Calculated properties

formula; space group; method; volume of the conventional unit cell [Å³]; number of formula units Z
CaSrH4; Pmc21; DFT (PBEsol); 153.8; 2